Simulation summary

## ScPb2TaS6 (Fm-3m)
MACE-MPA-0 (machine-learned potential) results
cell volume V: 934.9 Å³
number of formula units Z: 4

## trigonal InAlNAs (P3m1, no. 156)
PBE results
cell volume V: 77.58 Å³
number of atoms in the cell: 4
volume per atom: 19.39 Å³